First-principles data

A vacant Mg site in MgHgSn2P4 (#82) was studied in HSE06 (remark: further charges may be stable), where its transition level ε(+2/+1) measured from the VBM equals 0.58 eV, its transition level ε(+2/+1) measured down from the CBM equals 0.77 eV, its transition level ε(+1/-2) measured from the VBM equals 0.74 eV and its transition level ε(+1/-2) measured down from the CBM equals 0.61 eV.

Interstitial Sr in SrAlF5 (P21/c) was studied in r2SCAN with HSE06 band edges (remark: further charges may be stable), where its transition level ε(+2/+1) measured from the VBM equals 8.39 eV, its transition level ε(+2/+1) measured down from the CBM equals 1.42 eV, its transition level ε(+1/0) measured from the VBM equals 9.22 eV and its transition level ε(+1/0) measured down from the CBM equals 0.60 eV.

A La–Mg defect pair (La_{Zr}–Mg_{Zr}) in monoclinic zirconium oxide (#14) was studied in r2SCAN (remark: the host may rearrange around La_Zr–Mg_Zr(-1)), where its transition level ε(-1/-3) measured from the VBM equals 1.08 eV.

A Cl dopant on an O site in M-terbium tantalate (site 8f at 0.16 0.29 0.66) was studied in HSE06 (remark: further charges may be stable; 4f levels left out), where its transition level ε(+1/-1) measured from the VBM equals 4.49 eV and its transition level ε(+1/-1) measured down from the CBM equals 1.21 eV.

A vacant O site in a-SnO2 (mean over sites) was studied in HSE06 (remark: this method failed its lab check; a learned potential made the glass; only 2 of 6 sites gave a value), where its transition level ε(0/-2) measured from the VBM equals 3.21 eV and its transition level ε(0/-2) measured down from the CBM equals -0.87 eV.

A S self-interstitial in 1T-hafnium disulphide was studied in DD-RSH-CAM (remark: further charges may be stable), where its transition level ε(+2/0) measured from the VBM equals 0.28 eV and its transition level ε(+2/0) measured down from the CBM equals 1.83 eV.

A Ca antisite on the vanadium site in calcium pyrovanadate (#12) was studied in HSE06, where its transition level ε(+3/+2) measured from the VBM equals 0.86 eV, its transition level ε(+3/+2) measured down from the CBM equals 3.92 eV, its transition level ε(+2/+1) measured from the VBM equals 1.41 eV, its transition level ε(+2/+1) measured down from the CBM equals 3.36 eV, its transition level ε(-2/-3) measured from the VBM equals 3.06 eV and its transition level ε(-2/-3) measured down from the CBM equals 1.72 eV.

Within r2SCAN+rVV10 with HSE06 band edges, a vacant Al site in Ag2InAlTe4 (#82) is found to have a transition level ε(0/-1) measured from the VBM of 0.46 eV, a transition level ε(0/-1) measured down from the CBM of 1.06 eV, a transition level ε(-1/-2) measured from the VBM of 0.81 eV, a transition level ε(-1/-2) measured down from the CBM of 0.71 eV, a transition level ε(-2/-3) measured from the VBM of 1.00 eV and a transition level ε(-2/-3) measured down from the CBM of 0.52 eV.